Computed values

Gd2NpO6 (Immm) / PBEsol, harmonic / PBEsol highest phonon frequency ω_max 618 1/cm / largest imaginary phonon frequency from PBEsol (shown as negative, 0 if none) 0 1/cm / lowest zone-centre optic phonon wavenumber calculated with PBEsol (negative when imaginary) 109 1/cm / harmonic lattice specific heat at 298 K computed with the PBEsol functional 182.7 J/(mol K)
rubidium hexafluorosilicate (Rb2SiF6) (#225) / PBEsol, harmonic / PBEsol highest phonon frequency ω_max 771 1/cm / largest imaginary phonon frequency from PBEsol (shown as negative, 0 if none) 0 1/cm / lowest zone-centre optic phonon wavenumber calculated with PBEsol (negative when imaginary) 67 1/cm / harmonic lattice specific heat at 298 K computed with the PBEsol functional 181.8 J/(mol K) / PBEsol frequency of the octahedral tilting mode (imaginary modes shown as negative) 67 1/cm